Crystal	Space group	Theory	Result
Hf1 Pt1 S4	P$\bar{3}$m1	r2SCAN+D3(BJ)	unit-cell volume (6 atoms) 122.9 Å³
Co1 Cu1 Ni1 Pt1	Pmmm	PET-OMat-S (machine-learned potential)	unit-cell volume (Z = 1) 49.69 Å³; volume per atom 12.42 Å³
Se4 Ta1 W1	P$\bar{6}$m2	PBE+D3(BJ)	unit-cell volume (Z = 1) 123.6 Å³
Ba23 Na1 O48 Tc1 W7	F$\bar{4}$3m	r2SCANh	unit-cell volume 5437 Å³; number of formula units Z 4
ScBiSe	P4/nmm	HSE	unit-cell volume 151.5 Å³; number of atoms in the cell 6
Au1 Bi2 Zr6	P$\bar{6}$2m	GGA-PBEsol	unit-cell volume (Z = 1) 201.4 Å³
Os3 Si1	Fm$\bar{3}$m	PET-OMat-S (machine-learned potential)	unit-cell volume 227.2 Å³; number of formula units Z 4
Hf1 N4 Si2	Cc	GGA-PBE	unit-cell volume 305.5 Å³; number of formula units Z 4
VCr4SiC	Cmc21	GGA-PBE	unit-cell volume (Z = 8) 614.3 Å³; volume per atom 10.97 Å³
Mo1 N2 Zr1	P4/mmm	MACE-MPA-0 (machine-learned potential)	unit-cell volume 45.22 Å³; number of formula units Z 1
α-MgH$_2$	P4$_2$/mnm	BEEF-vdW	unit-cell volume (6 atoms) 62.40 Å³
chalcopyrite MnGeAs$_2$	-	HSEsol	unit-cell volume 371.7 Å³; number of atoms in the cell 16
Al10 Ta1 Ti1	P312	PET-OMat-S (machine-learned potential)	unit-cell volume (Z = 1) 195.2 Å³
CaCl2	Fm-3m	GGA-PBE	unit-cell volume 307.3 Å³; number of formula units Z 4; volume per atom 25.61 Å³
Cd2 Hg6 S1 Se1 Te6	R3m	GGA-PBEsol	unit-cell volume (hexagonal axes) 1563 Å³; number of formula units Z 3; volume per atom 32.57 Å³
Cu2 Ga2 La1 Y1	P$\bar{3}$m1	r²SCAN	unit-cell volume (6 atoms) 124.1 Å³; volume per atom 20.69 Å³